Calculated properties

compound  space group  case  method  remark  result
Ti2SnO6  P-31m  p-type carriers  r²SCAN+SOC  -  Seebeck coefficient (1e+18 cm⁻³ doping, 300 K) 652 μV/K; Seebeck coefficient (1e+19 cm⁻³ doping, 300 K) 454 μV/K; Seebeck coefficient (1e+20 cm⁻³ doping, 300 K) 257 μV/K; Seebeck coefficient (1e+21 cm⁻³ doping, 300 K) 95 μV/K
stannite Cu2ZnSiS4  I-42m  electrons  r²SCAN+SOC  -  Seebeck coefficient (1e+18 cm⁻³ doping, 300 K) -316 μV/K; Seebeck coefficient (1e+19 cm⁻³ doping, 300 K) -138 μV/K; Seebeck coefficient (1e+20 cm⁻³ doping, 300 K) -44 μV/K
La3Cu3Sb4  I-43d  p-type carriers  HSE06+SOC  -  Seebeck coefficient (1e+18 cm⁻³ doping, 300 K) 525 μV/K; Seebeck coefficient (1e+19 cm⁻³ doping, 300 K) 329 μV/K; Seebeck coefficient (1e+20 cm⁻³ doping, 300 K) 148 μV/K; Seebeck coefficient (1e+21 cm⁻³ doping, 300 K) 41 μV/K
CsAgBr2  Cmcm  n-type carriers  r²SCAN+SOC  -  Seebeck coefficient (1e+18 cm⁻³ doping, 300 K) -354 μV/K; Seebeck coefficient (1e+19 cm⁻³ doping, 300 K) -169 μV/K; Seebeck coefficient (1e+20 cm⁻³ doping, 300 K) -48 μV/K
Ag2BeSnS4  I-42m  n-type carriers  r²SCAN+SOC  The undoped crystal's own electrons and holes change the coefficient by 10 μV/K or more up to 10¹⁸ per cm³ at 900 K, and the second set's often at heavier doping and lower temperature too. Those values hang on the gap, and on giving electrons and holes the same relaxation time. r2SCAN usually makes a gap too narrow. HSE06 gives these bands a gap of 1.45 eV  Seebeck coefficient (1e+18 cm⁻³ doping, 300 K) -300 μV/K; Seebeck coefficient (1e+19 cm⁻³ doping, 300 K) -128 μV/K; Seebeck coefficient (1e+20 cm⁻³ doping, 300 K) -41 μV/K
V2MoO8  C2/m  n-type carriers  r²SCAN+SOC  The undoped crystal's own electrons and holes change the coefficient by 10 μV/K or more up to 10¹⁹ per cm³ at 300 K, up to 10¹⁹ at 600 K and up to 10²⁰ at 900 K, and the second set's often at heavier doping and lower temperature too. Those values hang on the gap, and on giving electrons and holes the same relaxation time. r2SCAN usually makes a gap too narrow  Seebeck coefficient (1e+18 cm⁻³ doping, 300 K) -185 μV/K; Seebeck coefficient (1e+19 cm⁻³ doping, 300 K) -176 μV/K; Seebeck coefficient (1e+20 cm⁻³ doping, 300 K) -47 μV/K
BaCaZr2O6  Imm2  p-type carriers  r²SCAN+SOC  -  Seebeck coefficient (1e+18 cm⁻³ doping, 300 K) 722 μV/K; Seebeck coefficient (1e+19 cm⁻³ doping, 300 K) 524 μV/K; Seebeck coefficient (1e+20 cm⁻³ doping, 300 K) 329 μV/K; Seebeck coefficient (1e+21 cm⁻³ doping, 300 K) 150 μV/K
NaZn4As3  R-3m  n-type carriers  HSE06+SOC  -  Seebeck coefficient (1e+18 cm⁻³ doping, 300 K) -526 μV/K; Seebeck coefficient (1e+19 cm⁻³ doping, 300 K) -329 μV/K; Seebeck coefficient (1e+20 cm⁻³ doping, 300 K) -145 μV/K; Seebeck coefficient (1e+21 cm⁻³ doping, 300 K) -31 μV/K
Na2Ga2GeS6  Fdd2  holes  r²SCAN+SOC  -  Seebeck coefficient (1e+18 cm⁻³ doping, 300 K) 568 μV/K; Seebeck coefficient (1e+19 cm⁻³ doping, 300 K) 373 μV/K; Seebeck coefficient (1e+20 cm⁻³ doping, 300 K) 204 μV/K; Seebeck coefficient (1e+21 cm⁻³ doping, 300 K) 107 μV/K
Ti(TeO3)2  P21/c  electrons  r²SCAN+SOC  -  Seebeck coefficient (1e+18 cm⁻³ doping, 300 K) -530 μV/K; Seebeck coefficient (1e+19 cm⁻³ doping, 300 K) -338 μV/K; Seebeck coefficient (1e+20 cm⁻³ doping, 300 K) -186 μV/K; Seebeck coefficient (1e+21 cm⁻³ doping, 300 K) -102 μV/K
CaBi2Se4  R-3m  holes  HSE06+SOC  -  Seebeck coefficient (1e+18 cm⁻³ doping, 300 K) 375 μV/K; Seebeck coefficient (1e+19 cm⁻³ doping, 300 K) 194 μV/K; Seebeck coefficient (1e+20 cm⁻³ doping, 300 K) 79 μV/K
Sr5Ge3  I4/mcm  p-type carriers  r²SCAN+SOC  The undoped crystal's own electrons and holes change the coefficient by 10 μV/K or more up to 10²¹ per cm³ at 300 K, up to 10²¹ at 600 K and up to 10²¹ at 900 K, and the second set's often at heavier doping and lower temperature too. Those values, of which some even have their sign reversed, hang on the overlap, and on giving electrons and holes the same relaxation time. r2SCAN can close a real gap. HSE06 gives these bands no gap  Seebeck coefficient (1e+18 cm⁻³ doping, 300 K) 17 μV/K; Seebeck coefficient (1e+19 cm⁻³ doping, 300 K) 17 μV/K; Seebeck coefficient (1e+20 cm⁻³ doping, 300 K) 19 μV/K; Seebeck coefficient (1e+21 cm⁻³ doping, 300 K) 13 μV/K
YScWO6  P-31c  electrons  r²SCAN+SOC  -  Seebeck coefficient (1e+18 cm⁻³ doping, 300 K) -690 μV/K; Seebeck coefficient (1e+19 cm⁻³ doping, 300 K) -493 μV/K; Seebeck coefficient (1e+20 cm⁻³ doping, 300 K) -306 μV/K; Seebeck coefficient (1e+21 cm⁻³ doping, 300 K) -151 μV/K
Sr3O(CO4)  I4/mcm  p-type carriers  HSE06+SOC  -  Seebeck coefficient (1e+18 cm⁻³ doping, 300 K) 562 μV/K; Seebeck coefficient (1e+19 cm⁻³ doping, 300 K) 365 μV/K; Seebeck coefficient (1e+20 cm⁻³ doping, 300 K) 189 μV/K; Seebeck coefficient (1e+21 cm⁻³ doping, 300 K) 87 μV/K
cubic trisodium antimonide  Fm-3m  n-type carriers  HSE06+SOC  -  Seebeck coefficient (1e+18 cm⁻³ doping, 300 K) -250 μV/K; Seebeck coefficient (1e+19 cm⁻³ doping, 300 K) -156 μV/K; Seebeck coefficient (1e+20 cm⁻³ doping, 300 K) -75 μV/K
Mg2ZnF6  Pnnm  n-type carriers  HSE06+SOC  -  Seebeck coefficient (1e+18 cm⁻³ doping, 300 K) -415 μV/K; Seebeck coefficient (1e+19 cm⁻³ doping, 300 K) -224 μV/K; Seebeck coefficient (1e+20 cm⁻³ doping, 300 K) -74 μV/K
Lu4Zr3O12  P1  p-type carriers  r²SCAN+SOC  The holes are so heavy that they may hop rather than move in bands, which the calculation assumes  Seebeck coefficient (1e+18 cm⁻³ doping, 300 K) 771 μV/K; Seebeck coefficient (1e+19 cm⁻³ doping, 300 K) 572 μV/K; Seebeck coefficient (1e+20 cm⁻³ doping, 300 K) 374 μV/K; Seebeck coefficient (1e+21 cm⁻³ doping, 300 K) 174 μV/K
K2P2S6  Immm  p-type carriers  HSE06+SOC  -  Seebeck coefficient (1e+18 cm⁻³ doping, 300 K) 620 μV/K; Seebeck coefficient (1e+19 cm⁻³ doping, 300 K) 422 μV/K; Seebeck coefficient (1e+20 cm⁻³ doping, 300 K) 225 μV/K; Seebeck coefficient (1e+21 cm⁻³ doping, 300 K) 51 μV/K
AgTiO(AsO4)  C2/c  n-type carriers  r²SCAN+SOC  -  Seebeck coefficient (1e+18 cm⁻³ doping, 300 K) -567 μV/K; Seebeck coefficient (1e+19 cm⁻³ doping, 300 K) -371 μV/K; Seebeck coefficient (1e+20 cm⁻³ doping, 300 K) -196 μV/K; Seebeck coefficient (1e+21 cm⁻³ doping, 300 K) -79 μV/K
AgSb(SO4)2  R-3  p-type carriers  HSE06+SOC  -  Seebeck coefficient (1e+18 cm⁻³ doping, 300 K) 801 μV/K; Seebeck coefficient (1e+19 cm⁻³ doping, 300 K) 603 μV/K; Seebeck coefficient (1e+20 cm⁻³ doping, 300 K) 404 μV/K; Seebeck coefficient (1e+21 cm⁻³ doping, 300 K) 204 μV/K
Cu2InBS4  I-4  n-type carriers  HSE06+SOC  -  Seebeck coefficient (1e+18 cm⁻³ doping, 300 K) -316 μV/K; Seebeck coefficient (1e+19 cm⁻³ doping, 300 K) -138 μV/K; Seebeck coefficient (1e+20 cm⁻³ doping, 300 K) -38 μV/K
YBS3  P21/c  n-type carriers  r²SCAN+SOC  -  Seebeck coefficient (1e+18 cm⁻³ doping, 300 K) -572 μV/K; Seebeck coefficient (1e+19 cm⁻³ doping, 300 K) -376 μV/K; Seebeck coefficient (1e+20 cm⁻³ doping, 300 K) -198 μV/K; Seebeck coefficient (1e+21 cm⁻³ doping, 300 K) -78 μV/K
titanium monosulphide  P-6m2  p-type carriers  r²SCAN+SOC  The undoped crystal's own electrons and holes change the coefficient by 10 μV/K or more up to 10²⁰ per cm³ at 300 K, up to 10²¹ at 600 K and up to 10²¹ at 900 K, and the second set's often at heavier doping and lower temperature too. Those values hang on the overlap, and on giving electrons and holes the same relaxation time. r2SCAN can close a real gap. HSE06 gives these bands no gap  Seebeck coefficient (1e+18 cm⁻³ doping, 300 K) 12 μV/K; Seebeck coefficient (1e+19 cm⁻³ doping, 300 K) 12 μV/K; Seebeck coefficient (1e+20 cm⁻³ doping, 300 K) 14 μV/K; Seebeck coefficient (1e+21 cm⁻³ doping, 300 K) 32 μV/K
lithium triniobate  P21/c  p-type carriers  r²SCAN+SOC  The holes are so heavy that they may hop rather than move in bands, which the calculation assumes  Seebeck coefficient (1e+18 cm⁻³ doping, 300 K) 685 μV/K; Seebeck coefficient (1e+19 cm⁻³ doping, 300 K) 487 μV/K; Seebeck coefficient (1e+20 cm⁻³ doping, 300 K) 292 μV/K
potassium tetrahydridozincate  Pnma  n-type carriers  r²SCAN+SOC  -  Seebeck coefficient (1e+18 cm⁻³ doping, 300 K) -583 μV/K; Seebeck coefficient (1e+19 cm⁻³ doping, 300 K) -386 μV/K; Seebeck coefficient (1e+20 cm⁻³ doping, 300 K) -202 μV/K; Seebeck coefficient (1e+21 cm⁻³ doping, 300 K) -56 μV/K
beta-magnesium silver antimonide  P4/nmm  n-type carriers  r²SCAN+SOC  The undoped crystal's own electrons and holes change the coefficient by 10 μV/K or more up to 10²¹ per cm³ at 300 K, up to 10²¹ at 600 K and up to 10²¹ at 900 K, and the second set's often at heavier doping and lower temperature too. Those values, of which some even have their sign reversed, hang on the overlap, and on giving electrons and holes the same relaxation time. r2SCAN can close a real gap. HSE06 gives these bands no gap  Seebeck coefficient (1e+18 cm⁻³ doping, 300 K) 7 μV/K; Seebeck coefficient (1e+19 cm⁻³ doping, 300 K) 7 μV/K; Seebeck coefficient (1e+20 cm⁻³ doping, 300 K) 7 μV/K; Seebeck coefficient (1e+21 cm⁻³ doping, 300 K) -9 μV/K
Mg3PN  P4/mbm  n-type carriers  HSE06+SOC  -  Seebeck coefficient (1e+18 cm⁻³ doping, 300 K) -423 μV/K; Seebeck coefficient (1e+19 cm⁻³ doping, 300 K) -233 μV/K; Seebeck coefficient (1e+20 cm⁻³ doping, 300 K) -84 μV/K; Seebeck coefficient (1e+21 cm⁻³ doping, 300 K) -31 μV/K
holmium oxysulfide  P-3m1  n-type carriers  r²SCAN+SOC  -  Seebeck coefficient (1e+18 cm⁻³ doping, 300 K) -498 μV/K; Seebeck coefficient (1e+19 cm⁻³ doping, 300 K) -302 μV/K; Seebeck coefficient (1e+20 cm⁻³ doping, 300 K) -127 μV/K; Seebeck coefficient (1e+21 cm⁻³ doping, 300 K) -39 μV/K
SnI2  C2/m  electrons  HSE06+SOC  -  Seebeck coefficient (1e+18 cm⁻³ doping, 300 K) -391 μV/K; Seebeck coefficient (1e+19 cm⁻³ doping, 300 K) -204 μV/K; Seebeck coefficient (1e+20 cm⁻³ doping, 300 K) -90 μV/K; Seebeck coefficient (1e+21 cm⁻³ doping, 300 K) -31 μV/K
BaSn3Te4  Cmmm  electrons  r²SCAN+SOC  The undoped crystal's own electrons and holes change the coefficient by 10 μV/K or more up to 10¹⁸ per cm³ at 600 K and up to 10¹⁹ at 900 K, and the second set's often at heavier doping and lower temperature too. Those values hang on the gap, and on giving electrons and holes the same relaxation time. r2SCAN usually makes a gap too narrow. HSE06 gives these bands a gap of 0.41 eV  Seebeck coefficient (1e+18 cm⁻³ doping, 300 K) -242 μV/K; Seebeck coefficient (1e+19 cm⁻³ doping, 300 K) -117 μV/K; Seebeck coefficient (1e+20 cm⁻³ doping, 300 K) -67 μV/K
CuNbO3  C2/m  holes  r²SCAN+SOC  The undoped crystal's own electrons and holes change the coefficient by 10 μV/K or more up to 10¹⁹ per cm³ at 900 K, and the second set's often at heavier doping and lower temperature too. Those values, of which some even have their sign reversed, hang on the gap, and on giving electrons and holes the same relaxation time. r2SCAN usually makes a gap too narrow. HSE06 gives these bands a gap of 2.19 eV; The holes are so heavy that they may hop rather than move in bands, which the calculation assumes  Seebeck coefficient (1e+18 cm⁻³ doping, 300 K) 808 μV/K; Seebeck coefficient (1e+19 cm⁻³ doping, 300 K) 610 μV/K; Seebeck coefficient (1e+20 cm⁻³ doping, 300 K) 411 μV/K; Seebeck coefficient (1e+21 cm⁻³ doping, 300 K) 212 μV/K
As2TeSe2  R-3m  p-type carriers  r²SCAN+SOC  The undoped crystal's own electrons and holes change the coefficient by 10 μV/K or more up to 10¹⁹ per cm³ at 600 K and up to 10²⁰ at 900 K, and the second set's often at heavier doping and lower temperature too. Those values, of which some even have their sign reversed, hang on the gap, and on giving electrons and holes the same relaxation time. r2SCAN usually makes a gap too narrow. HSE06 gives these bands a gap of 0.52 eV  Seebeck coefficient (1e+18 cm⁻³ doping, 300 K) 516 μV/K; Seebeck coefficient (1e+19 cm⁻³ doping, 300 K) 325 μV/K; Seebeck coefficient (1e+20 cm⁻³ doping, 300 K) 154 μV/K; Seebeck coefficient (1e+21 cm⁻³ doping, 300 K) 56 μV/K